Simulation summary

[DFT (r2SCAN)] CaNbF₆ (space group C2): electron DOS mass m_de = 18 m_0, CB effective density of states at 300 K = 2e+21 per cm³, CB1–CB2 separation within the CBM spin channel = 0.00 eV, separation between E_c↑ and E_c↓ = 0.45 eV, effective mass of a hole (m*_h) = 26 m_0, hole DOS effective mass = 11 m_0
[DFT (r2SCAN)] Ho₂(CO₃)₃ (space group I2₁3): electron DOS mass m_de = 12 m_0, CB effective density of states at 300 K = 9.9e+20 per cm³, energy difference between the first and second conduction bands = 0.00 eV
[DFT (r2SCAN)] CrW₃O₁₂ (space group P1): electron DOS mass m_de = 9.5 m_0, CB effective density of states at 300 K = 7.4e+20 per cm³, energy difference between the first and second conduction bands = 0.01 eV, effective mass of a hole (m*_h) = 3.2 m_0, hole DOS effective mass = 4.7 m_0, 300 K effective density of valence-band states N_V = 2.5e+20 per cm³
[r²SCAN+rVV10] K5AgCl6 (space group C2/m): electron DOS mass m_de = 0.49 m_0, CB effective density of states at 300 K = 8.6e+18 per cm³, energy difference between the first and second conduction bands = 2.51 eV, effective mass of a hole (m*_h) = 17 m_0, hole DOS effective mass = 16 m_0, 300 K effective density of valence-band states N_V = 1.6e+21 per cm³